DFT results

| crystal | space group | theory | result |
|---|---|---|---|
| ZnHfN2 | P3m1 | r²SCAN+rVV10 | unit cell volume (Z = 1) 47.80 Å³; volume per atom 11.95 Å³ |
| diamond cubic Si | - | B3LYP | cell volume V 165.1 Å³; number of atoms in the cell 8; volume per atom 20.64 Å³ |
| rhombohedral B₆N₅As | R32, rhombohedral | rev-vdW-DF2 | unit cell volume (hexagonal axes) 369.4 Å³; number of formula units Z 3; volume per atom 10.26 Å³ |
| trigonal CoCuAl₃ | P3m1, trigonal | SevenNet-0 (machine-learned potential) | volume of the unit cell (5 atoms) 70.80 Å³ |
| orthorhombic SiO₂ | Ima2, orthorhombic | DFT-PBEsol | volume of the unit cell (24 atoms) 434.2 Å³ |
| monoclinic PbHfSiO₅ | C2/c, monoclinic | DFT-r2SCAN | conventional cell volume (32 atoms) 434.0 Å³ |
| hexagonal KMnP₃O₉ | P6̄c2, hexagonal | r²SCAN+U | cell volume V 390.9 Å³; number of atoms in the cell 28 |
| rhombohedral Hf₃O | R32, rhombohedral | DFT-r2SCAN | unit-cell volume (hexagonal axes) 822.2 Å³; number of formula units Z 12 |